formula	symmetry	theory	result
CoCu	P-6m2, no. 187	MACE-MPA-0 (machine-learned potential)	unit cell volume 91.89 Å³; number of atoms in the cell 8
In3Ga4AlAs8	Pm, no. 6	PBEsol	unit cell volume 396.1 Å³; number of atoms in the cell 16; volume per atom 24.76 Å³
ThSi4O10	P4/ncc, no. 130	r2SCAN	unit cell volume (60 atoms) 921.0 Å³; volume per atom 15.35 Å³
HfZrTi2O8	Imm2	PBE	unit cell volume 282.8 Å³; number of formula units Z 2
K2Be2TeS4	C2/m, no. 12	r2SCAN	unit cell volume 427.9 Å³; number of atoms in the cell 18; volume per atom 23.77 Å³
magnesia (MgO)	P3m1, no. 156	BEEF-vdW	unit cell volume (Z = 5) 123.1 Å³
BaNbF7	R3, no. 146	r2SCAN	unit cell volume (hexagonal axes) 371.5 Å³; number of formula units Z 3
V2Te	I4/mmm, no. 139	PET-OMat-S (machine-learned potential)	unit cell volume 97.76 Å³; number of atoms in the cell 6
PdBi	P21/c	r2SCAN	unit cell volume 177.1 Å³; number of atoms in the cell 8
K2Be5P4	Cm, no. 8	r2SCAN	unit cell volume 447.0 Å³; number of atoms in the cell 22; volume per atom 20.32 Å³
InBPAs	R3m	r2SCAN	unit cell volume (hexagonal axes) 223.5 Å³; number of atoms in the cell 12; volume per atom 18.63 Å³
TaFe2	P6_3/mmc, no. 194	PBE	unit cell volume 155.7 Å³; number of atoms in the cell 12
Tl2Ti2O7	C2/m	PBEsol	unit cell volume (Z = 2) 320.4 Å³; volume per atom 14.56 Å³
WMoO6	P4/nmm	PBEsol	unit cell volume 223.0 Å³; number of atoms in the cell 16
Cs2RbK3F6	C2/m, no. 12	r2SCAN	unit cell volume (Z = 2) 529.2 Å³
Rb2KCu3P2	R-3m, no. 166	PET-OMAD-S (machine-learned potential)	unit cell volume (hexagonal axes) 585.6 Å³; number of formula units Z 3; volume per atom 24.40 Å³